r2SCAN run on zinc-blende InP (space group F-43m) finished: lattice thermal conductivity (κxx + κyy + κzz)/3 at room temperature = 77.83 W m⁻¹ K⁻¹, isotopically pure lattice thermal conductivity κ_pure at room temperature, averaged over x, y and z = 78.69 W m⁻¹ K⁻¹ [measured: thermal conductivity 70 W/(m K) (cubic)]
r2SCAN + SOC run on Bi₄O₄Se₃ (space group Amm2, No. 38), electrons as charge carriers (remark: The undoped crystal's own electrons and holes change the coefficient by 10 μV/K or more up to 10¹⁹ per cm³ at 600 K and up to 10²⁰ at 900 K, and the second set's often at heavier doping and lower temperature too. Those values, of which some even have their sign reversed, hang on the gap, and on giving electrons and holes the same relaxation time. r2SCAN usually makes a gap too narrow. HSE06 gives these bands a gap of 0.71 eV) finished: Seebeck coefficient at 600 K and a carrier concentration of 1e+18 cm⁻³ = 28 μV K⁻¹, Seebeck coefficient at 600 K and a carrier concentration of 1e+19 cm⁻³ = -321 μV K⁻¹, Seebeck coefficient at 600 K and a carrier concentration of 1e+20 cm⁻³ = -193 μV K⁻¹, Seebeck coefficient at 600 K and a carrier concentration of 1e+21 cm⁻³ = -70 μV K⁻¹